Simulation summary

At the r2SCAN+rVV10 level, Sb₂Sn₄Te (No. 166) shows a net moment of 0.00 μB/formula unit. According to r²SCAN, PdPrSi₃ (No. 107) (remark: 4f moments left out) has a net magnetic moment of 0.00 μB per formula unit. According to r²SCAN, GePd₂Sr₅ (No. 140) has a total spin moment of 0.37 μB/formula unit. According to PBE+U, NaMnSnO4 (Cmcm) (remark: another spin order may be lower) has a net magnetic moment of 4.00 μB per formula unit. At the r²SCAN level, Al₂Be₃EuO₇ (No. 156) (remark: the magnetic order is undecided) shows a net magnetic moment of 7.00 μB/formula unit. At the GGA-PBEsol level, MnO₂ (No. 205) (remark: other calculations of this phase find no net moment) shows a total moment μ_tot of 2.99 μB per formula unit. At the SCAN level, AgCd₂FeO₄ (No. 10) (remark: another spin order may be lower) shows a magnetic moment per formula unit of 4.91 μB. According to r2SCAN+rVV10, LiTaF6 (R-3) has a magnetic moment of 0.00 μB/formula unit. According to r²SCAN, InNi₂Re (No. 225) (remark: another spin order may be lower) has a total moment μ_tot of 1.90 μB per formula unit. According to r²SCAN, Be₂H₆Mg (No. 2) has a total spin moment of 0.00 μB per formula unit. At the r2SCAN+U level, FeO₂Tl (No. 4) shows a total spin moment of 0.00 μB per formula unit. According to GGA-PBEsol, BeCrTa (No. 74) has a magnetic moment of 0.00 μB/formula unit. At the r²SCAN level, Al₈Fe₄Nb (No. 139) shows a total moment μ_tot of 6.82 μB per formula unit. At the r2SCAN+U level, Li3Fe2F7 (C2/c) shows a net magnetic moment of 0.00 μB per formula unit. At the r²SCAN level, HfMn₄Pt₁₅ (No. 123) shows a magnetic moment of 18.59 μB/formula unit. At the r²SCAN level, Ca2PdGa (P21/m) shows a magnetic moment of 0.31 μB per formula unit. According to r2SCAN+U, BaFe(PO4)2 (C2/m) (remark: the magnetic order is undecided) has a magnetic moment of 4.00 μB per formula unit. According to GGA-PBEsol, rock-salt SbU (remark: another spin order may be lower) has a magnetic moment of 2.62 μB/formula unit. According to GGA-PBE, GaMn₂V (No. 225) has a net magnetic moment of 1.97 μB/formula unit. According to r2SCAN+U, O₆Tc₂V (No. 136) (remark: the magnetic order is undecided) has a net magnetic moment of 0.00 μB per formula unit. According to r²SCAN, Ca₂Fe₃O₅ (No. 12) has a magnetic moment per formula unit of 0.00 μB. At the r²SCAN level, Al₂B₂Fe₃ (No. 65) (remark: the magnetic order is undecided) shows a net magnetic moment of 0.00 μB per formula unit. At the r2SCAN+rVV10 level, Br₆Cu₂Re (No. 34) shows a total magnetic moment of 0.00 μB/formula unit. According to HSE, F₆TaTl (No. 148) has a total magnetic moment per formula unit of 0.00 μB. According to GAM, MnNi4Ge6 (I-42m) (remark: doubtful: it relaxed to a cell whose proportions differ from the given one's by over 8%; another spin order may be lower) has a magnetic moment of 4.40 μB/formula unit. At the r²SCAN level, Si₂Tc₂Th (No. 139) shows a magnetic moment per formula unit of 0.00 μB. According to r²SCAN, GdTe₂Tl (No. 166) (remark: other calculations of this phase find no net moment) has a net magnetic moment of 7.0 μB per formula unit. According to r²SCAN, MgRh3H4 (P4/mmm) has a magnetic moment of 0.00 μB per formula unit. According to r²SCAN, Co2BC (Amm2) has a magnetic moment of 0.00 μB per formula unit. At the HSE level, Co₃Ni₂Rh (No. 123) (remark: doubtful: it relaxed to a cell whose proportions differ from the given one's by over 8%; another spin order may be lower) shows a magnetic moment of 8.62 μB/formula unit. At the PBE+D3(BJ) level, MoS₄V (No. 164) (remark: another spin order may be lower) shows a total spin moment per formula unit of 0.79 μB. At the r²SCAN level, AuSr₆Zn₂ (No. 12) shows a magnetic moment of 0.00 μB per formula unit.